Calculations on monoclinic NaSbO2 (C2/c, no. 15) with r²SCAN yield a vibrational contribution to the free energy at 50 K of 50 meV per atom, a vibrational contribution to the free energy at 100 K of 46 meV per atom, a vibrational contribution to the free energy at 200 K of 30 meV per atom, a vibrational contribution to the free energy at 298 K of 5 meV per atom, a vibrational contribution to the free energy at 600 K of -109 meV per atom and a vibrational contribution to the free energy at 1000 K of -319 meV per atom. With r²SCAN, we obtain for YCu2O4 (I41/a) a vibrational contribution to the free energy at 50 K of 65 meV per atom, a vibrational contribution to the free energy at 100 K of 64 meV per atom, a vibrational contribution to the free energy at 200 K of 56 meV per atom, a vibrational contribution to the free energy at 298 K of 41 meV per atom, a vibrational contribution to the free energy at 600 K of -43 meV per atom and a vibrational contribution to the free energy at 1000 K of -209 meV per atom. Calculations on BiCrWO6 (P42nm) with r²SCAN+U yield a vibrational contribution to the free energy at 50 K of 65 meV per atom, a vibrational contribution to the free energy at 100 K of 63 meV per atom, a vibrational contribution to the free energy at 200 K of 53 meV per atom, a vibrational contribution to the free energy at 298 K of 36 meV per atom, a vibrational contribution to the free energy at 600 K of -54 meV per atom and a vibrational contribution to the free energy at 1000 K of -228 meV per atom. With r²SCAN, we obtain for tetragonal HfTi2Pt4Sb4 (I-42m, no. 121) a vibrational contribution to the free energy at 50 K of 28 meV per atom, a vibrational contribution to the free energy at 100 K of 23 meV per atom, a vibrational contribution to the free energy at 200 K of 3 meV per atom, a vibrational contribution to the free energy at 298 K of -29 meV per atom, a vibrational contribution to the free energy at 600 K of -170 meV per atom and a vibrational contribution to the free energy at 1000 K of -417 meV per atom. With r²SCAN, we obtain for rhombohedral YBO3 (R-3c, no. 167) a vibrational contribution to the free energy at 50 K of 93 meV per atom, a vibrational contribution to the free energy at 100 K of 92 meV per atom, a vibrational contribution to the free energy at 200 K of 84 meV per atom, a vibrational contribution to the free energy at 298 K of 70 meV per atom, a vibrational contribution to the free energy at 600 K of -6 meV per atom and a vibrational contribution to the free energy at 1000 K of -156 meV per atom. Calculations on solid ethanol (C2H6O) (Pc, no. 7) with r²SCAN+rVV10 yield a vibrational contribution to the free energy at 50 K of 247 meV per atom, a vibrational contribution to the free energy at 100 K of 246 meV per atom, a vibrational contribution to the free energy at 200 K of 239 meV per atom, a vibrational contribution to the free energy at 298 K of 230 meV per atom, a vibrational contribution to the free energy at 600 K of 185 meV per atom and a vibrational contribution to the free energy at 1000 K of 92 meV per atom. Calculations on orthorhombic Tl2Ni3Se4 (Fmmm, no. 69) with r²SCAN yield a vibrational contribution to the free energy at 50 K of 23 meV per atom, a vibrational contribution to the free energy at 100 K of 15 meV per atom, a vibrational contribution to the free energy at 200 K of -15 meV per atom, a vibrational contribution to the free energy at 298 K of -55 meV per atom, a vibrational contribution to the free energy at 600 K of -222 meV per atom and a vibrational contribution to the free energy at 1000 K of -504 meV per atom. With r²SCAN+U, we obtain for NaHoNiWO6 (P21) a vibrational contribution to the free energy at 50 K of 65 meV per atom, a vibrational contribution to the free energy at 100 K of 63 meV per atom, a vibrational contribution to the free energy at 200 K of 53 meV per atom, a vibrational contribution to the free energy at 298 K of 36 meV per atom, a vibrational contribution to the free energy at 600 K of -53 meV per atom and a vibrational contribution to the free energy at 1000 K of -226 meV per atom. Calculations on orthorhombic RbPO2F2 (Pnma, no. 62) with r²SCAN yield a vibrational contribution to the free energy at 50 K of 71 meV per atom, a vibrational contribution to the free energy at 100 K of 66 meV per atom, a vibrational contribution to the free energy at 200 K of 47 meV per atom, a vibrational contribution to the free energy at 298 K of 21 meV per atom, a vibrational contribution to the free energy at 600 K of -95 meV per atom and a vibrational contribution to the free energy at 1000 K of -301 meV per atom. Calculations on MnCr2O8 (P-3) with r²SCAN+U+rVV10 yield a vibrational contribution to the free energy at 50 K of 81 meV per atom, a vibrational contribution to the free energy at 100 K of 80 meV per atom, a vibrational contribution to the free energy at 200 K of 72 meV per atom, a vibrational contribution to the free energy at 298 K of 57 meV per atom, a vibrational contribution to the free energy at 600 K of -22 meV per atom and a vibrational contribution to the free energy at 1000 K of -179 meV per atom. With r²SCAN, we obtain for tetragonal ordered Mg0.5Hg0.5S (I-42d, no. 122) a vibrational contribution to the free energy at 50 K of 35 meV per atom, a vibrational contribution to the free energy at 100 K of 30 meV per atom, a vibrational contribution to the free energy at 200 K of 9 meV per atom, a vibrational contribution to the free energy at 298 K of -22 meV per atom, a vibrational contribution to the free energy at 600 K of -159 meV per atom and a vibrational contribution to the free energy at 1000 K of -399 meV per atom. Calculations on hexagonal CaNiAl9 (P63/mmc, no. 194) with r²SCAN yield a vibrational contribution to the free energy at 50 K of 42 meV per atom, a vibrational contribution to the free energy at 100 K of 40 meV per atom, a vibrational contribution to the free energy at 200 K of 27 meV per atom, a vibrational contribution to the free energy at 298 K of 5 meV per atom, a vibrational contribution to the free energy at 600 K of -105 meV per atom and a vibrational contribution to the free energy at 1000 K of -309 meV per atom. Calculations on tetragonal NdB4 (P4/mbm, no. 127) with r²SCAN yield a vibrational contribution to the free energy at 50 K of 101 meV per atom, a vibrational contribution to the free energy at 100 K of 100 meV per atom, a vibrational contribution to the free energy at 200 K of 95 meV per atom, a vibrational contribution to the free energy at 298 K of 85 meV per atom, a vibrational contribution to the free energy at 600 K of 25 meV per atom and a vibrational contribution to the free energy at 1000 K of -105 meV per atom. With r²SCAN+rVV10, we obtain for monoclinic CaSO4·2H2O (C2/c, no. 15) a vibrational contribution to the free energy at 50 K of 160 meV per atom, a vibrational contribution to the free energy at 100 K of 159 meV per atom, a vibrational contribution to the free energy at 200 K of 152 meV per atom, a vibrational contribution to the free energy at 298 K of 139 meV per atom, a vibrational contribution to the free energy at 600 K of 72 meV per atom and a vibrational contribution to the free energy at 1000 K of -61 meV per atom. With r²SCAN, we obtain for rhombohedral Sr3AgBiO6 (R-3c, no. 167) a vibrational contribution to the free energy at 50 K of 45 meV per atom, a vibrational contribution to the free energy at 100 K of 42 meV per atom, a vibrational contribution to the free energy at 200 K of 26 meV per atom, a vibrational contribution to the free energy at 298 K of 1 meV per atom, a vibrational contribution to the free energy at 600 K of -116 meV per atom and a vibrational contribution to the free energy at 1000 K of -328 meV per atom. Calculations on Na2CuP (Cmcm) with r²SCAN yield a vibrational contribution to the free energy at 50 K of 32 meV per atom, a vibrational contribution to the free energy at 100 K of 28 meV per atom, a vibrational contribution to the free energy at 200 K of 10 meV per atom, a vibrational contribution to the free energy at 298 K of -20 meV per atom, a vibrational contribution to the free energy at 600 K of -152 meV per atom and a vibrational contribution to the free energy at 1000 K of -387 meV per atom.